DFT results

* triclinic AgPbF<sub>6</sub> (space group P-1): DFT-r2SCAN average volume per atom 15 Å3/atom
* tetragonal AgAl<sub>5</sub>Te<sub>8</sub> (space group P-42m): r2SCAN + SOC (remark: The undoped crystal's own electrons and holes change the coefficient by 10 μV/K or more up to 10¹⁸ per cm³ at 900 K, and the second set's often at heavier doping and lower temperature too. Those values hang on the gap, and on giving electrons and holes the same relaxation time. r2SCAN usually makes a gap too narrow. HSE06 gives these bands a gap of 1.63 eV) undoped conductivity σ along lattice vector a divided by scattering time τ at 900 K 0.0075 ×10¹⁸ per Ω m s, σ<sub>c</sub>/τ (undoped, 900 K) 0.0024 ×10¹⁸ per Ω m s
* Sm3TaO7 (space group C2221): GW (G0W0 from r2SCAN) (remark: 4f levels left out) computed E<sub>gap</sub> 5.7 eV
* La2Ni2Cu3 (space group C2/m): DFT-r2SCAN absolute value of eQV_zz/h at the nickel nucleus 30.0 MHz, frequency of the uppermost Ni NQR line 15.0 MHz